DFT results

Q: What does WC give for NiHgGa in P42/mmc (remark: doubtful: the average over energy may be far from the value at the Fermi level itself, and can even change the other way)?
A: The D(E) averaged from about 0.4 eV below to about 0.4 eV above EF is 0.453 states/eV per atom.

Q: What does DFT (PBEsol) give for tetragonal Pd9Ni2Se in P4/mmm (at the lattice parameters of Pd9Ni2Te)?
A: The D(E) averaged from about 0.4 eV below to about 0.4 eV above EF is 1.472 states/eV per atom, the spin polarization near the Fermi level is -32.68 % and the highest spin moment of any atom is 0.822 μB.

Task: estimate the rVV10 result for a neutral Se vacancy (site 1 of 4) in Pt2SSe2Te in Pm (24-atom cell).
Answer: D(E) averaged from about 0.4 eV below to about 0.4 eV above EF 0.362 states/eV per atom

Task: estimate the DFT (PBEsol) result for a Ru-on-Co substitution in orthorhombic Mn2CoPdNi4 in Pmmm (sublattice concentration 1/4).
Answer: D(E) averaged from about 0.4 eV below to about 0.4 eV above EF 1.168 states/eV per atom, spin polarization near the Fermi level 15.26 %, net spin magnetic moment per cell 35.67 μB and highest spin moment of any atom 3.039 μB

Task: estimate the r2SCAN meta-GGA result for a neutral N interstitial in hexagonal BaRh6Ge4 in P-6m2 (supercell size: 33 atoms).
Answer: D(E) averaged from about 0.4 eV below to about 0.4 eV above EF 0.385 states/eV per atom

Task: estimate the DFT-LDA result for a Mg-on-Zn substitution (site 2 of 2) in rhombohedral Y4Zn3Al in R-3m (dopant: Mg, 16.7%).
Answer: D(E) averaged from about 0.4 eV below to about 0.4 eV above EF 0.834 states/eV per atom

Q: What does HSE03 give for C substituting for O (3-fold site) in CaPt2AuO6 in C2/m (1 in 18)?
A: The D(E) averaged from about 0.4 eV below to about 0.4 eV above EF is 0.229 states/eV per atom.

Q: What does DFT (PBEsol) give for Cd substituting for Ag (site 1 of 3) in Ba2Ag4Ga3Al in C222 (1 in 12)?
A: The D(E) averaged from about 0.4 eV below to about 0.4 eV above EF is 0.579 states/eV per atom.